{"formula": "Ti3Zn2In", "sg": "P4/mmm", "xc": "r²SCAN", "permittivity at 633 nm (ε1)": 0.77, "permittivity at 633 nm (ε2)": 20}